RhScGe [Pnma]; PET-OMat-S (machine-learned potential); volume of the conventional unit cell (12 atoms): 203.4 Å³
Hf3NbNi2 [Fmm2]; OFR2; volume of the unit cell: 401.0 Å³; number of atoms in the cell: 24